DFT results

According to HSE06, K3TlSc2S6 (C2/m) has a net moment of 0.0 μB per atom.
At the r2SCAN level, Sc3Te2Se (C2/m) shows a net moment of 0.0 μB per atom.
At the r²SCAN+rVV10 level, Ga4Sb3Se4 (P312) shows a net moment of 0.0 μB per atom.
At the HSE06+D3 level, Ag2MgGeTe4 (I-4) shows a net moment of 0.0 μB per atom.
At the r2SCAN level, AgMnS2 (P6_3/mmc) (remark: doubtful: it relaxed to a cell whose proportions differ from the given one's by over 8%) shows a net moment of 1.0 μB per atom.
According to r2SCAN, La3Ag2Zn (P4/mmm) has a net moment of 0.0 μB per atom.
At the PBEsol level, Ba2La2Ga9Al3Th2N18 (P1) shows a net moment of 0.0 μB per atom.
At the r²SCAN+U+rVV10 level, CuAlF5 (C2/c) shows a net moment of 0.0 μB per atom.
According to r²SCAN+rVV10, V3Si5As (C2) has a net moment of 0.0 μB per atom.
According to LAK, Pb2FeTaO6 (Pmm2) (+2% [001] uniaxial strain) (remark: not the ground state) has a net moment of 0.5 μB per atom.
According to r2SCAN, Y10Rh3Pd27 (I4) (remark: the magnetic order is undecided) has a net moment of 0.1 μB per atom.
At the r2SCAN level, HgGa4Sb4Te (R3m) shows a net moment of 0.0 μB per atom.
At the r2SCAN level, MoIrSi (Pnma) shows a net moment of 0.0 μB per atom.
At the r²SCAN+rVV10 level, MgHgTe2 (R3m) shows a net moment of 0.0 μB per atom.
In experiments on MnAs (P63/mmc), the saturation moment per atom is 1.7 μB (NiAs type, 0 K). According to r2SCAN, α-MnAs has a net moment of 1.8 μB per atom.
At the r²SCAN+U+rVV10 level, K2WBr6 (I4/m) shows a net moment of 0.0 μB per atom.
According to r²SCAN+rVV10, Na4Y3PaSe8 (R-3m) has a net moment of 0.0 μB per atom.
According to r²SCAN+U, AmVSi2O7 (C2) has a net moment of 0.7 μB per atom.
According to r2SCAN, K2MnCrN4 (C2) has a net moment of 0.1 μB per atom.
According to r²SCAN+U, Ca2NbMoO6 (P21/c) has a net moment of 0.0 μB per atom.
According to r2SCAN, NbCoRu (I4mm) has a net moment of 0.6 μB per atom.
According to LDA, Ru7B3 (P6_3mc) has a net moment of 0.0 μB per atom.
At the r²SCAN+rVV10 level, Ba2InBi2F (P4_2/mcm) shows a net moment of 0.0 μB per atom.
At the r²SCAN+rVV10 level, Cs2U2TiS6 (C2/m) shows a net moment of 0.5 μB per atom.